Simulation summary

InGaAs2(001) [P-4m2] [zincblende (100)] deposited on CuBr(100) [F-43m], fit 2
functional: r2SCAN+rVV10
shortest distance across: 2.28 Å

CuAl(001) [C2/m] deposited on Bi2Te3(0001) [R-3m]
functional: r2SCAN+rVV10
shortest distance across: 2.51 Å

Cu(111) [Fm-3m] deposited on SnSe(010) [Cmcm]
functional: r2SCAN+rVV10
shortest distance across: 2.66 Å
interface dipole: 0.82 eV

Y5Si3(10-10) [P63/mcm] deposited on HgCdO2(100) [C2/m]
functional: r2SCAN+rVV10
shortest distance across: 2.06 Å
interface dipole: -1.21 eV

CoSi2(111) [Fm-3m] deposited on Ba5Nb4O15(0001) [P-3m1]
functional: r2SCAN+rVV10
shortest distance across: 3.29 Å
interface dipole: 0.81 eV

YPt3(111) [Pm-3m] deposited on Se(10-10) [P3121]
functional: r2SCAN+rVV10
shortest distance across: 2.39 Å
interface dipole: -0.47 eV

Fd-3m LaPt2(110) on Fd-3m MgAl2O4(110)
functional: r2SCAN+rVV10
shortest distance across: 2.23 Å
interface dipole: -0.29 eV

Fm-3m HfC(100) on Fm-3m MgO(100)
functional: r2SCAN+rVV10
shortest distance across: 2.39 Å
interface dipole: 1.00 eV

HoS(100) [Fm-3m] deposited on XeIF7(001) [I4/m]
functional: r2SCAN+rVV10
shortest distance across: 2.10 Å
interface dipole: -3.96 eV

Mo(110) [Im-3m] deposited on Cu2O(110) [Pn-3m]
functional: r2SCAN+rVV10
shortest distance across: 1.99 Å

TiTe2(0001) [P-3m1] deposited on CaTe(100) [Fm-3m]
functional: r2SCAN+rVV10
shortest distance across: 3.65 Å
interface dipole: 0.327 eV

I41md NbP(001) on P4/nmm AgLaOS(001)
functional: r2SCAN+rVV10
shortest distance across: 2.45 Å